Computed values

According to PBEsol+SOC, trigonal NiCuSb₂ (P3̄m1) has an energy of the highest-frequency phonon mode of 31 meV.
According to r2SCAN meta-GGA, rhombohedral Rh₃Te₈ (R3̄) has an energy of the highest-frequency phonon mode of 25 meV.
At the r2SCAN meta-GGA level, rhombohedral LaY₂Cu₂Al₇ (R3̄m) shows an energy of the highest-frequency phonon mode of 50 meV.
According to r2SCAN meta-GGA, hexagonal SrAg₅ (P6/mmm) has an energy of the highest-frequency phonon mode of 25 meV.
At the r2SCAN meta-GGA level, tetragonal ErGa₆ (P4/nbm) shows an energy of the highest-frequency phonon mode of 33 meV.
According to PBEsol+SOC, orthorhombic CaLaPt₂ (Amm2) has an energy of the highest-frequency phonon mode of 26 meV.
According to PBEsol on HSE06 bands, electrons in YVO4 (I41/amd) has an energy of the highest-frequency phonon mode of 120 meV.
According to r2SCAN meta-GGA, TiAs (P63/mmc) has an energy of the highest-frequency phonon mode of 38 meV.
At the r2SCAN meta-GGA level, tetragonal Ta₂Co (I4/mcm) shows an energy of the highest-frequency phonon mode of 41 meV.
At the r2SCAN meta-GGA level, tetragonal ordered Mg₀.₇₅Zn₀.₂₅Zr₃ (P4/mmm) shows an energy of the highest-frequency phonon mode of 33 meV.
At the PBEsol+SOC level, orthorhombic Sr₃Al₂Sn₂ (Immm) shows an energy of the highest-frequency phonon mode of 48 meV.
According to r2SCAN meta-GGA, ScMo (P4/nmm) has an energy of the highest-frequency phonon mode of 34 meV.